Task: estimate the DFT (r2SCAN) result for LaPt2AlGe (P4/nmm).
Answer: total magnetic moment per formula unit 0.00 μB

Q: What does r²SCAN+U+rVV10 give for K2WOCl5 (I4mm)?
A: The M_tot per f.u. is 0.00 μ_B.

Task: estimate the DFT (r2SCAN) result for Na2HgS2 (Ibam).
Answer: magnetic moment 0.00 μB per formula unit

Q: What does DFT (r2SCAN) give for CrV4TaO12 (Cmmm) (remark: another spin order may be lower)?
A: The total moment μ_tot is 7.00 μB per formula unit.

Task: estimate the DFT (r2SCAN) result for MgZrAs2 (R-3m).
Answer: M_tot per f.u. 0.00 μ_B

Task: estimate the DFT (r2SCAN) result for YTc5Si (Amm2).
Answer: magnetic moment 0.00 μB/formula unit

Q: What does LDA (VWN) give for ZrFe6Ge6 (P6/mmm) (remark: other calculations of this phase find no net moment)?
A: The magnetic moment per formula unit is 9.04 μB.

Q: What does r²SCAN+rVV10 give for Mn3Re2O10 (R-3m)?
A: The total magnetic moment per formula unit is 0.00 μB.

Task: estimate the r²SCAN+rVV10 result for Hf5Zn3 (P4/mmm).
Answer: M_tot per f.u. 0.00 μ_B

Task: estimate the DFT (r2SCAN) result for Rb2SeCl2F4 (I4/mmm).
Answer: total magnetic moment 0.00 μB/formula unit

Task: estimate the hybrid DFT (HSE06) result for Ti4FeS4 (I4/m) (remark: another spin order may be lower).
Answer: M_tot per f.u. 1.84 μ_B

Q: What does DFT (r2SCAN) give for Fe2RuRh3Sn2 (Pn-3m)?
A: The magnetic moment is 8.31 μB/formula unit.

Q: What does DFT (r2SCAN) give for Y4ScSi3 (I4/mcm) (remark: the magnetic order is undecided)?
A: The total magnetic moment is 1.91 μB/formula unit.

Task: estimate the HSE06+D3 result for Ta3TeI4Br3 (P3m1).
Answer: net moment 0.00 μB/formula unit

Task: estimate the r²SCAN+rVV10 result for RbTl3Cr2O8 (P21/m).
Answer: total moment μ_tot 0.00 μB per formula unit

Task: estimate the DFT (r2SCAN) result for KBaAl4Si4 (P4/mmm).
Answer: magnetic moment 0.00 μB/formula unit

Q: What does r²SCAN+U give for Li2Ni4TeO8 (I4/mmm)?
A: The total spin moment is 0.00 μB/formula unit.

Q: What does r²SCAN+rVV10 give for K2NbCl4F2 (C2/m)?
A: The magnetic moment per formula unit is 0.00 μB.

Task: estimate the DFT (r2SCAN) result for LiAsTeO6 (R3).
Answer: total spin moment 0.00 μB per formula unit

Q: What does HSE06+D3 give for Cu2ZnGeSe2S2 (Pmn21)?
A: The net magnetic moment is 0.00 μB per formula unit.

Q: What does hybrid DFT (HSE06) give for Sr3SnTe4 (Cmmm)?
A: The magnetic moment per formula unit is 0.00 μB.

Task: estimate the HSE06+D3 result for Ga2SbP (I-42d).
Answer: magnetic moment 0.00 μB per formula unit

Task: estimate the optB88-vdW result for Co4IrAl5 (P4/mmm) (remark: doubtful).
Answer: net magnetic moment 0.01 μB/formula unit

Q: What does DFT (r2SCAN) give for RhCo2Ni (P4mm) (remark: another spin order may be lower)?
A: The magnetic moment is 5.47 μB/formula unit.

Task: estimate the DFT (r2SCAN) result for Zr2Pt (I4/mcm).
Answer: total moment μ_tot 0.00 μB per formula unit

Task: estimate the DFT (r2SCAN) result for CoPdGe2 (Pmc21).
Answer: net magnetic moment 0.00 μB per formula unit

Task: estimate the DFT (r2SCAN) result for tavorite LiFe(PO4)F.
Answer: total spin moment 0.00 μB/formula unit

Q: What does DFT (r2SCAN) give for CuAlCr2Rh2S8 (Imm2)?
A: The total magnetic moment is 0.00 μB per formula unit.

Task: estimate the DFT (r2SCAN) result for AgHg2BS4 (Pmn21).
Answer: net moment 0.00 μB/formula unit

Task: estimate the DFT (r2SCAN) result for FeRhIr (Cmmm).
Answer: total spin moment 0.00 μB/formula unit

Q: What does DFT (r2SCAN) give for CsNdNi4Ge4 (P4/mmm) (remark: 4f moments left out)?
A: The net moment is 0.00 μB/formula unit.

Task: estimate the DFT-PBEsol result for Ba15Hf16GeO48 (R3m).
Answer: net moment 0.00 μB/formula unit